DFT results

| formula | space group | theory | total magnetic moment [μB/formula unit] |
|---|---|---|---|
| NaPb2Mn2V3O12 | I-42d | r2SCAN+U | 0.00 |